- CsRb2CuO2 in Pnnm: r2SCAN+rVV10 shifted to the HSE06 gap long-wavelength limit of the optical refractive index n∞ 1.83, high-frequency dielectric constant 3.37, index of refraction n for 589 nm light 1.90, zero-frequency electronic birefringence Δn(0) 0.011, Δn(589 nm) 0.017, Abbe's number 18
- Sb8Se9S3 in P-1: r2SCAN+rVV10 (remark: without LO-TO splitting) ω_max(Γ) 317 1/cm